{"compound": "Ni2Ag2OF6", "space_group": "Fd-3m", "method": "PBE+U", "cell volume (88 atoms) [Å³]": 1092, "volume per atom [Å³]": 12.41}